Simulation summary

r2SCAN+rVV10 with HSE06 band edges predicts that Cs vacancy in Cs2TeI6 (Fm-3m) (remark: further charges may be stable) has a number of unpaired electrons in the 0 charge state of 1 and a number of unpaired electrons in the -1 charge state of 0.00.